Calculated properties

ScInSb2Se6 (Pm) was studied in LDA, where its volume of the conventional unit cell (Z = 1) equals 251.6 Å³. Within LDA, Ba4AsSe2I (P2/m) is found to have a cell volume V (8 atoms) of 286.9 Å³. In4PAsSb2 (I-42m) was studied in PBEsol, where its cell volume V equals 977.4 Å³ and its number of formula units Z equals 4. Within r2SCAN+U, WRb2Cl2F4 (C2/m) is found to have a volume of the conventional unit cell of 392.0 Å³ and a number of formula units Z of 2. Within r2SCANh, InBa2LiO4 (I-4) is found to have a conventional cell volume (16 atoms) of 267.4 Å³. ReSc2LuC4 (Immm) was studied in r2SCAN, where its cell volume V equals 193.0 Å³ and its number of atoms in the cell equals 16. Cd4ZnSeS4 (P1) was studied in HSE06, where its unit cell volume equals 249.4 Å³ and its number of formula units Z equals 1. Within AM05, cubic vanadium nitride is found to have a cell volume V (Z = 4) of 67.28 Å³. Within LDA, γ-indium monoselenide (R3m) is found to have a unit-cell volume (hexagonal axes) of 334.7 Å³ and a number of formula units Z of 6. TiZrHfSiSe8 (I-4) was studied in PBEsol, where its unit cell volume (Z = 2) equals 525.8 Å³. Within LAK, CdMgLi2Sb2 (P-4m2) is found to have a unit cell volume of 155.0 Å³ and a number of formula units Z of 1. Co5MnHf2B2 (P4/mbm) was studied in r2SCAN, where its volume of the unit cell (20 atoms) equals 227.0 Å³.